First-principles data

| Crystal | Space group | Theory | Remark | Result |
|---|---|---|---|---|
| trigonal Cu2LiP2Sm | P-3m1 | HSE06 hybrid DFT | - | intrinsic Seebeck coefficient at 300 K -9 μV/K; intrinsic Seebeck coefficient at 600 K -14 μV/K; intrinsic Seebeck coefficient at 900 K -14 μV/K |
| BeGeAs2 | I-42d | r2SCAN with spin–orbit coupling | The undoped crystal's own electrons and holes change the coefficient by 10 μV/K or more up to 10¹⁸ per cm³ at 900 K, and the second set's often at heavier doping and lower temperature too. Those values hang on the gap, and on giving electrons and holes the same relaxation time. r2SCAN usually makes a gap too narrow. HSE06 gives these bands a gap of 1.19 eV | intrinsic Seebeck coefficient at 600 K 52 μV/K; intrinsic Seebeck coefficient at 900 K 50 μV/K |
| beta-AuSe | C2/m | HSE06 with spin–orbit coupling | - | S (undoped, third-best conducting axis, 300 K) 188 μV/K; S (undoped, third-best conducting axis, 600 K) 125 μV/K; S (undoped, third-best conducting axis, 900 K) 81 μV/K |
| monoclinic Au2F6Pt | P2_1/c | r2SCAN with spin–orbit coupling | The undoped crystal's own electrons and holes change the coefficient by 10 μV/K or more up to 10¹⁹ per cm³ at 600 K and up to 10²⁰ at 900 K, and the second set's often at heavier doping and lower temperature too. Those values hang on the gap, and on giving electrons and holes the same relaxation time. r2SCAN usually makes a gap too narrow. HSE06 gives these bands a gap of 1.52 eV | intrinsic Seebeck coefficient at 300 K 28 μV/K; intrinsic Seebeck coefficient at 600 K 29 μV/K; intrinsic Seebeck coefficient at 900 K 43 μV/K |
| Sc2Te3 | P21/m | HSE06 with spin–orbit coupling | - | S (undoped, third-best conducting axis, 300 K) 680 μV/K; S (undoped, third-best conducting axis, 600 K) 467 μV/K; S (undoped, third-best conducting axis, 900 K) 368 μV/K |
| tetragonal CdGeTe4Tl2 | I-42m | r2SCAN with spin–orbit coupling | The undoped crystal's own electrons and holes change the coefficient by 10 μV/K or more up to 10¹⁹ per cm³ at 600 K and up to 10¹⁹ at 900 K, and the second set's often at heavier doping and lower temperature too. Those values, of which some even have their sign reversed, hang on the gap, and on giving electrons and holes the same relaxation time. r2SCAN usually makes a gap too narrow. HSE06 gives these bands a gap of 0.59 eV | intrinsic Seebeck coefficient along the a axis at 300 K -102 μV/K; intrinsic Seebeck coefficient along the a axis at 600 K -63 μV/K; intrinsic Seebeck coefficient along the a axis at 900 K -68 μV/K; intrinsic S_cc(300 K) -719 μV/K; intrinsic S_cc(600 K) -398 μV/K; intrinsic S_cc(900 K) -266 μV/K |
| tetragonal InPd2SbZr2 | I-42d | HSE06 with spin–orbit coupling | - | intrinsic Seebeck coefficient at 300 K -390 μV/K; intrinsic Seebeck coefficient at 600 K -232 μV/K; intrinsic Seebeck coefficient at 900 K -185 μV/K |
| triclinic PScSe4 | P-1 | r2SCAN with spin–orbit coupling | The undoped crystal's own electrons and holes change the coefficient by 10 μV/K or more up to 10¹⁸ per cm³ at 900 K, and the second set's often at heavier doping and lower temperature too. Those values hang on the gap, and on giving electrons and holes the same relaxation time. r2SCAN usually makes a gap too narrow. HSE06 gives these bands a gap of 1.72 eV | intrinsic Seebeck coefficient at 600 K -256 μV/K; intrinsic Seebeck coefficient at 900 K -205 μV/K |